SrNiSeO6 (P312, no. 149), at 2 GPa / HSE06+BSE / energy of the lowest optically active exciton: 2.255 eV
Cs2NaCoC6N6 (Fm-3m, no. 225), (001)-plane biaxial strain: +3.6%, cell clamped out of plane / HSE06+BSE / energy of the lowest optically active exciton: 5.543 eV / RI at 589 nm (incl. excitons): 1.602
RbPbRhF6 (F-43m, no. 216) / G0W0+BSE / energy of the lowest optically active exciton: 3.261 eV
PdPbF6 (R-3, no. 148), (0001)-plane biaxial strain: +2%, cell clamped out of plane / G0W0+BSE / energy of the lowest optically active exciton: 4.553 eV